Simulation summary

Pb(111) on Zr-ended CaZrO3(010) (orthorhombic perovskite structure); r²SCAN+rVV10 (remark: this method failed a lab check: a work of adhesion's change between two substrates); ideal work of separation 0.62 J/m²; W_adh (upper limit 2 × metal surface energy) 0.62 J/m²; contact angle 71 °
cubic Fe(110) on top of tetragonal AlGaAs2(100) [zincblende (110)]; r²SCAN+rVV10 (remark: this method failed a lab check: work of separation); ideal work of separation 2.67 J/m²
body-centered tetragonal In(110) on top of cubic SrTe(100); r²SCAN+rVV10 (remark: this method failed a lab check: work of separation); ideal work of separation 0.45 J/m²
tetragonal AgTaF6(001) on top of tetragonal Sr4As2O(001); r²SCAN+rVV10; ideal work of separation 1.18 J/m²; shortest interatomic distance across the interface 2.40 Å; interface dipole Δ 0.17 eV
orthorhombic CuTe(001) on top of rhombohedral GeTe(11-20); r²SCAN+rVV10 (remark: this method failed a lab check: work of separation); ideal work of separation 0.277 J/m²
P63/mmc Zn(0001) on P-31m CaSb2O6(10-11); r²SCAN+rVV10 (remark: this method failed a lab check: work of separation); ideal work of separation 0.90 J/m²
rhombohedral Al4C3(0001) on top of rhombohedral MoS2(0001); r²SCAN+rVV10; ideal work of separation 0.78 J/m²; shortest interatomic distance across the interface 2.61 Å; interface dipole Δ -1.19 eV
orthorhombic CrB(010) on top of cubic LaSb(100); r²SCAN+rVV10; ideal work of separation 2.41 J/m²; shortest interatomic distance across the interface 2.41 Å; work function of the film minus that of the substrate 0.301 eV
cubic SrMg(100) on top of wurtz-stannite Cu2CdSiS4(010); r²SCAN+rVV10 (remark: this method failed a lab check: work of separation); ideal work of separation 1.03 J/m²
hexagonal GaN(11-20) on top of orthorhombic Bi2GeO5(100); r²SCAN+rVV10; ideal work of separation 2.57 J/m²; shortest interatomic distance across the interface 1.90 Å; interface dipole Δ -0.319 eV
R-3m PdCoO2(01-12) on F-43m TiNiSn(110); r²SCAN+rVV10 (remark: this method failed a lab check: work of separation); ideal work of separation 3.26 J/m²
hexagonal Mg(10-10) on top of orthorhombic InS(101); r²SCAN+rVV10 (remark: this method failed a lab check: work of separation); ideal work of separation 1.18 J/m²